Calculated properties

CaBeF4 (I41/a) / HSE06 / calculated direct band gap 10.49 eV / calculated E_gap with SO coupling 10.48 eV